Calculated properties

r²SCAN predicts that BaSrCaRuO₆ (F4̄3m) (remark: not the ground state) has a magnetic moment per formula unit of 2.0 μB.
r²SCAN predicts that PtSi₂As₂ (Cc) has a magnetic moment per formula unit of 0.00 μB.
GGA-PBEsol gives BaAl (Cmcm) a magnetic moment per formula unit of 0.00 μB.
r²SCAN predicts that Ru₂HfSi (Fm3̄m) has a magnetic moment per formula unit of 0.00 μB.
r²SCAN gives RbRh₂P₂ (I4/mmm) a magnetic moment per formula unit of 0.00 μB.
PW91 predicts that Co₂CuAl (P3m1) (remark: another spin order may be lower) has a magnetic moment per formula unit of 3.01 μB.
r²SCAN predicts that HoCu4In (F-43m) (remark: 4f moments left out) has a magnetic moment per formula unit of 0.00 μB.
r2SCAN+U gives Cu₂CoB₂O₆ (P2₁/c) a magnetic moment per formula unit of 0.00 μB.
GGA-PBEsol predicts that Fe₃Rh (Pm3̄m) (remark: not the ground state) has a magnetic moment per formula unit of 3.2 μB.
r²SCAN predicts that Cu₂FeGaSe₄ (I4̄2m) (remark: another spin order may be lower) has a magnetic moment per formula unit of 4.33 μB.
r²SCAN predicts that ZrV₅P₃ (P2₁/m) has a magnetic moment per formula unit of 0.00 μB.
r²SCAN gives CsCl-type cesium fluoride (Pm3̄m) a magnetic moment per formula unit of 0.00 μB.